DFT results

We ran PBEsol+DMFT on Nb$_2$MoCo (space group P4/mmm) (uniaxial ε_[001] = +3.6%, ε$_⊥$ = 0) and found that its largest lasting moment of a d shell in the paramagnet is 0.735 μB, its largest instantaneous moment of a d shell is 1.744 μB and its mass enhancement of the quasiparticles is 1.733.

We ran r²SCAN on Mg3CdS4 (space group P-43m) and found that its density is 2.79 g/cm³, its energy above competing phases is 24 meV/atom and its cohesive energy is 3.69 eV/atom.